{"formula": "zircon (ZrSiO4)", "xc": "SevenNet-l3i5 (machine-learned potential)", "unit-cell volume (Z = 4) [Å³]": 271.8}
{"formula": "Hf3WCo2Ge3", "sg": "Amm2", "xc": "PBEsol", "conventional cell volume (Z = 2) [Å³]": 277.0, "volume per atom [Å³]": 15.39}